WOCl4 (I4) was studied in PET-OMATPES (a learned potential that was trained on r2SCAN), at its own relaxed structure and not DFT's, where its unit cell volume equals 306.6 Å³ and its number of formula units Z equals 2.